| compound | symmetry | method | remark | result |
|---|---|---|---|---|
| tetragonal NaMg2CoH4 | I-42m, no. 121 | GGA-PBE | - | M_tot per f.u. 0.00 μB |
| monoclinic InSiI5 | P2_1/m, no. 11 | r2SCAN+rVV10 | - | magnetic moment 0.00 μB per formula unit |
| monoclinic Li4Co7O14 | C2/m, no. 12 | r2SCAN+U | - | net magnetic moment 0.00 μB/formula unit |
| BiIrSe | P213 | r2SCAN+rVV10 | - | net magnetic moment 0.00 μB/formula unit |
| trigonal PuAgZnAs2 | P3m1, no. 156 | r²SCAN | - | net magnetic moment 5.0 μB per formula unit |
| L12 AlNi3 | - | GGA-PBEsol | doubtful | magnetic moment 0.69 μB per formula unit |
| rhombohedral CdZn(CO3)2 | R-3, no. 148 | r²SCAN | - | magnetic moment per formula unit 0.00 μB |
| cubic AcSb | Fm-3m, no. 225 | GGA-PBE | - | magnetic moment per formula unit 0.00 μB |